Calculated properties

* Hf5B6 (#65): r2SCAN meta-GGA bare intraband plasma frequency ħω_p 4.27 eV, smallest principal Drude plasma energy ħω_p 2.83 eV, lowest-energy plasmon 21.46 eV, solar-weighted absorptance of an optically thick sample 49 %, visible light transmittance of a 10 nm film 34 %, hyperbolic bandwidth 0.00 eV
* Zn2Rh4ZrMg (#123): r2SCAN meta-GGA electrical resistivity along the a axis at 300 K 9.2 μΩ·cm, resistivity ρc at T = 300 K 9.1 μΩ·cm